First-principles data

formula, space group, theory, result
MgAg2ZrSe4, I-42m, DFT (LDA), unit cell volume 416.0 Å³; number of atoms in the cell 16
Ca2Pt6Si, P6_3/mmc, DFT (r2SCAN), unit cell volume (36 atoms) 653.8 Å³
NbPd4Zn5, P4/mmm, DFT (r2SCAN), unit cell volume (Z = 1) 143.3 Å³
C6N4, P21/c, PET-OMat-S+D3(BJ) (machine-learned potential), unit cell volume 313.7 Å³; number of formula units Z 2